formula & symmetry & system & method & result \\
\hline
Cu2Mg(PO4)2 & P1 & - & DFT-r2SCAN & magnetic moment per atom 0.00 μB per atom \\
Ga$_2$GeMgN$_4$ & #121 & nitrogen-site vacancy & DD-RSH-CAM & (+3/+2) CTL above the VBM 0.86 eV; (+3/+2) CTL below the CBM 3.09 eV; (+2/+1) CTL above the VBM 0.97 eV; (+2/+1) CTL below the CBM 2.97 eV; (+1/0) CTL above the VBM 3.43 eV; donor ionization energy (+1/0) 0.51 eV \\
R-3m Sr3V2O8(01-12) on Cmc21 Y3GaO6(110) & - & - & r²SCAN+rVV10 with HSE06 band edges & E$_v$(Sr$_3$V$_2$O$_8$) - E$_v$(Y$_3$GaO$_6$) -0.589 eV; E$_c$(Sr$_3$V$_2$O$_8$) - E$_c$(Y$_3$GaO$_6$) -0.791 eV \\
La$_5$SSb$_4$ & #87 & - & r²SCAN+rVV10 & average volume of lanthanum atoms by Bader partitioning 24.2 Å3; average volume of antimony atoms by Bader partitioning 43.7 Å3; average volume of sulfur atoms by Bader partitioning 33.2 Å3 \\
CuGa$_2$Sc$_4$Zn & #166 & - & DFT-r2SCAN & density of states within about 0.2 eV of the Fermi energy 0.655 states/eV per atom \\
Sb$_4$Te$_3$ & #164 & - & r²SCAN+rVV10 & enthalpy of formation -0.07 eV/atom \\
Be4Te3Se & P-4m2 & - & DFT-r2SCAN & formation energy relative to the convex hull 28 meV/atom; E$_{coh}$ 3.62 eV/atom; crystallographic density D$_x$ 4.87 g/cm3; formation energy E$_f$ calculated with spin–orbit coupling (SOC) -0.546 eV/atom \\
AgAl$_2$Ta & #123 & - & DFT-r2SCAN & electronic DOS at the Fermi energy 0.24 per eV per atom \\